DFT results

Q: What does r2SCAN+rVV10 with HSE06 band edges give for the arsenic self-interstitial (As$_{\mathrm{i}}$) in rhombohedral Al$_3$Ba$_3$As$_5$ (space group R-3c, no. 167) (at the defect's most favorable μ limit)?
A: The midgap formation energy is 0.88 eV.

Task: estimate the r2SCAN+rVV10 with HSE06 band edges result for the calcium self-interstitial (Ca$_{\mathrm{i}}$) in trigonal Ca$_2$SrSe$_3$ (space group P-3m1, no. 164) (at the defect's most favorable μ limit).
Answer: midgap formation energy 1.63 eV

Task: estimate the r2SCAN+rVV10 with HSE06 band edges result for a gallium-on-selenium antisite defect (Ga$_{\mathrm{Se}}$) in tetragonal Ga$_2$CaSe$_4$ (space group I422, no. 97) (at the defect's most favorable μ limit) (remark: further charges may be stable).
Answer: midgap formation energy 2.93 eV

Q: What does r2SCAN with HSE06 band edges give for a nitrogen dopant on an oxygen site (N$_{\mathrm{O}}$) in tetragonal Pr$_4$Na$_5$Si$_4$O$_{16}$F (space group I-4, no. 82) (Wyckoff position 8g (0.05, 0.18, 0.22), chemical potential limit giving the lowest defect formation energy)?
A: The midgap formation energy is 1.68 eV.

Q: What does r2SCAN with HSE06 band edges give for F on O's site in La5O2NS4 (space group C2/m) (site 4i at 0.5 0 0.09, in the growth that favours it most) (remark: further charges may be stable)?
A: The midgap formation energy is -0.75 eV.

Task: estimate the r2SCAN with HSE06 band edges result for the strontium self-interstitial (Sr$_{\mathrm{i}}$) in Ruddlesden-Popper SnSr$_2$O$_4$ (space group I4/mmm, no. 139) (at the defect's most favorable μ limit) (remark: further charges may be stable).
Answer: midgap formation energy 2.39 eV

Task: estimate the r2SCAN with HSE06 band edges result for hydrogen in an interstitial position (H$_{\mathrm{i}}$) in monoclinic BiPO$_4$ (space group P2$_1$/m, no. 11) (at the defect's most favorable μ limit).
Answer: midgap formation energy 0.84 eV

Task: estimate the r2SCAN with HSE06 band edges result for Sb on Te's site in Ba2P2TeO9 (space group P-1) (in the growth that favours it most).
Answer: midgap formation energy 0.17 eV

Task: estimate the r2SCAN+rVV10 with HSE06 band edges result for interstitial H in Rb2CuTaSe4 (space group Fddd) (in the growth that favours it most).
Answer: midgap formation energy 2.07 eV

Task: estimate the r2SCAN with HSE06 band edges result for the oxygen self-interstitial (O$_{\mathrm{i}}$) in rhombohedral CaSiB$_2$O$_6$ (space group R-3, no. 148) (at the defect's most favorable μ limit).
Answer: midgap formation energy 2.77 eV

Q: What does r2SCAN with HSE06 band edges give for a silicon dopant on a phosphorus site (Si$_{\mathrm{P}}$) in β-ZnP$_2$ (4e site, x = 0.08, y = 0.74, z = 0.89, in the growth limit that most favours the defect)?
A: The midgap formation energy is 1.28 eV.

Q: What does r2SCAN with HSE06 band edges give for Ge on Si's site in FeSi2 (space group Cmce) (site 16g at 0.13 0.23 0.45, in the growth that favours it most) (remark: further charges may be stable)?
A: The midgap formation energy is 0.56 eV.

Q: What does r2SCAN+rVV10 with HSE06 band edges give for a nickel dopant on a magnesium site (Ni$_{\mathrm{Mg}}$) in orthorhombic MgCaBaSbP (space group Cmc2$_1$, no. 36) (at the defect's most favorable μ limit)?
A: The midgap formation energy is 1.52 eV.

Task: estimate the r2SCAN with HSE06 band edges result for Na vacancy in Na2BeB2O5 (space group C2/c) (in the growth that favours it most) (remark: further charges may be stable).
Answer: midgap formation energy 0.49 eV

Task: estimate the r2SCAN with HSE06 band edges result for a phosphorus monovacancy (V$_{\mathrm{P}}$) in orthorhombic CdAsP (space group I2$_1$2$_1$2$_1$, no. 24) (at the defect's most favorable μ limit) (remark: further charges may be stable).
Answer: midgap formation energy 1.11 eV

Q: What does r2SCAN with HSE06 band edges give for F on S's site in chalcopyrite AgAlS2 (space group I-42d) (in the growth that favours it most)?
A: The midgap formation energy is 1.54 eV.

Task: estimate the r2SCAN with HSE06 band edges result for a strontium-on-barium antisite defect (Sr$_{\mathrm{Ba}}$) in tetragonal Au$_2$Sr$_4$BaO$_8$ (space group I4/mmm, no. 139) (at the defect's most favorable μ limit) (remark: Its formation energy is below zero at every Fermi level, so either the crystal takes up this defect in bulk, or a competing phase that would limit it isn't listed).
Answer: midgap formation energy -0.11 eV

Q: What does r2SCAN with HSE06 band edges give for a nitrogen-on-gallium antisite defect (N$_{\mathrm{Ga}}$) in monoclinic GaIn$_3$N$_4$ (space group Cm, no. 8) (chemical potential limit: equilibrium with host decomposition phases)?
A: The midgap formation energy is 5.19 eV.

Task: estimate the r2SCAN with HSE06 band edges result for hydrogen in an interstitial position (H$_{\mathrm{i}}$) in BaSi2-type BaGe$_2$ (at the defect's most favorable μ limit).
Answer: midgap formation energy 1.38 eV

Q: What does r2SCAN+rVV10 with HSE06 band edges give for the sulfur self-interstitial (S$_{\mathrm{i}}$) in layered monoclinic GeS$_2$ (at the defect's most favorable μ limit)?
A: The midgap formation energy is 0.63 eV.

Q: What does r2SCAN with HSE06 band edges give for interstitial Ca in CaMg2N2 (space group P-3m1) (in the growth that favours it most) (remark: further charges may be stable)?
A: The midgap formation energy is 4.00 eV.

Q: What does r2SCAN+rVV10 with HSE06 band edges give for a gallium-on-copper antisite defect (Ga$_{\mathrm{Cu}}$) in tetragonal AlGaCu$_2$Te$_4$ (space group I-4, no. 82) (Wyckoff site 2a, (x, y, z) = (0, 0, 0), atomic chemical potentials minimizing the defect formation energy) (remark: further charges may be stable)?
A: The midgap formation energy is 1.51 eV.

Task: estimate the r2SCAN with HSE06 band edges result for a silicon dopant on an arsenic site (Si$_{\mathrm{As}}$) in orthorhombic AgSrAsO$_4$ (space group Cmcm, no. 63) (chemical potential limit: equilibrium with host decomposition phases) (remark: further charges may be stable).
Answer: midgap formation energy 1.18 eV

Q: What does r2SCAN with HSE06 band edges give for a scandium-on-copper antisite defect (Sc$_{\mathrm{Cu}}$) in orthorhombic HfScCuSe$_4$ (space group Imma, no. 74) (at the defect's most favorable μ limit) (remark: further charges may be stable)?
A: The midgap formation energy is 0.54 eV.

Task: estimate the r2SCAN with HSE06 band edges result for a tin dopant on a bismuth site (Sn$_{\mathrm{Bi}}$) in cubic BiNiDy (space group F-43m, no. 216) (at the defect's most favorable μ limit) (remark: Its formation energy is below zero at every Fermi level, so either the crystal takes up this defect in bulk, or a competing phase that would limit it isn't listed).
Answer: midgap formation energy -0.27 eV

Task: estimate the r2SCAN+rVV10 with HSE06 band edges result for interstitial S in ZrS2 (space group R-3m) (in the growth that favours it most) (remark: further charges may be stable).
Answer: midgap formation energy 1.27 eV

Task: estimate the r2SCAN+rVV10 with HSE06 band edges result for Ge on Se's site in cristobalite-like GeSe2 (space group I-42d) (in the growth that favours it most) (remark: further charges may be stable).
Answer: midgap formation energy 1.27 eV

Task: estimate the r2SCAN with HSE06 band edges result for Ce on La's site in La6MoO12 (space group R-3) (in the growth that favours it most) (remark: further charges may be stable).
Answer: midgap formation energy -0.70 eV

Q: What does r2SCAN with HSE06 band edges give for a substitutional tungsten atom (W$_{\mathrm{Ge}}$) in Ge-I (at the defect's most favorable μ limit) (remark: further charges may be stable)?
A: The midgap formation energy is 3.46 eV.

Q: What does r2SCAN+rVV10 with HSE06 band edges give for Al on Zn's site in HgZnSe2 (space group I-42d) (in the growth that favours it most) (remark: further charges may be stable)?
A: The midgap formation energy is -0.35 eV.

Q: What does r2SCAN with HSE06 band edges give for a silicon dopant on an aluminum site (Si$_{\mathrm{Al}}$) in tetragonal AlInN$_2$ (space group I-42d, no. 122) (chemical potential limit: equilibrium with host decomposition phases)?
A: The midgap formation energy is -1.00 eV.

Q: What does r2SCAN with HSE06 band edges give for a lithium dopant on a strontium site (Li$_{\mathrm{Sr}}$) in hexagonal SnSrSi$_3$O$_9$ (space group P-6c2, no. 188) (at the defect's most favorable μ limit) (remark: further charges may be stable)?
A: The midgap formation energy is 1.31 eV.